KLaHf2O6 (space group C2/m) | DFT (r2SCAN) | cell volume V (20 atoms): 376.2 Å³
Ni5Ge2 (space group C2/c) | DFT (r2SCAN) | cell volume (28 atoms): 319.2 Å³ | volume per atom: 11.40 Å³
SnAlTe3 (space group P-31m) | r2SCAN+D3(BJ) | volume of the conventional unit cell (10 atoms): 322.2 Å³
Zr2HfLi (space group Pmm2) | DFT-PBEsol | volume of the conventional unit cell: 83.54 Å³ | number of formula units Z: 1 | volume per atom: 20.89 Å³
L12 Sn3U | HSE12s (remark: not the ground state; doubtful) | volume of the unit cell (4 atoms): 104.8 Å³ | volume per atom: 26.19 Å³
rocksalt YTe (space group Fm-3m) | DFT (LDA) | volume of the conventional unit cell (Z = 4): 219.2 Å³
PbF3 (space group Fm-3m) | r2SCAN+rVV10 | volume of the unit cell: 185.3 Å³ | number of formula units Z: 4 | volume per atom: 11.58 Å³
Pd6Cu2Sn (space group C2/m) | DFT (r2SCAN) | conventional cell volume (18 atoms): 265.3 Å³
Ti5Co4Al (space group P4/mmm) | DFT (LDA) (remark: doubtful: it relaxed to a cell whose proportions differ from the given one's by over 8%) | cell volume V: 128.7 Å³ | number of atoms in the cell: 10
MgZn2-type Re2Zr | DFT-PBE | conventional cell volume (Z = 4): 210.7 Å³
Mo4W3Ta (space group Pmmm) | HISS | volume of the unit cell: 126.0 Å³ | number of formula units Z: 1
Sb2S3 (space group R-3m) | PBEsol+D3(BJ) | unit cell volume (hexagonal axes, 15 atoms): 332.8 Å³